{"compound": "MgZn7Se8", "space_group": "F-43m", "system": "titanium replacing magnesium", "method": "DD-RSH-CAM", "remark": "further charges may be stable", "peak photon energy emitted if hole capture by the 0 charge state is radiative [eV]": 1.31}